First-principles data

At the HSE06 level, AlIn$_2$Cu$_3$Se$_6$ in C2, monoclinic shows a volume of the conventional unit cell (48 atoms) of 1146 Å³.